First-principles data

WMoO6 in Fm-3m was studied in DFT-PBEsol, where its unit cell volume equals 436.8 Å³, its number of formula units Z equals 4 and its volume per atom equals 13.65 Å³.